First-principles data

Calculations on a self-localized hole in BaGa(BO<sub>3</sub>)F<sub>2</sub> in P6<sub>3</sub>/m with r2SCAN yield a trapping energy E<sub>trap</sub> of 1.03 eV, a height of the level above the top of the valence band of 2.63 eV, a lattice distortion energy of 1.60 eV and a hopping barrier of 0.30 eV.

Calculations on an excess electron self-trapped as a small polaron in CaMg<sub>2</sub>Bi<sub>2</sub> in P-3m1 with r2SCAN+rVV10 (remark: no self-trapped carrier was found) yield a trapping energy E<sub>trap</sub> of 0.00 eV.

Calculations on a self-trapped electron in Be2GeSiAs4 in I-4 with r2SCAN (remark: no self-trapped carrier was found) yield a trapping energy E<sub>trap</sub> of 0.00 eV.

With r2SCAN, we obtain for an excess electron self-trapped as a small polaron in TiNb<sub>3</sub>O<sub>6</sub> in R-3 (remark: no self-trapped carrier was found) a trapping energy E<sub>trap</sub> of 0.00 eV.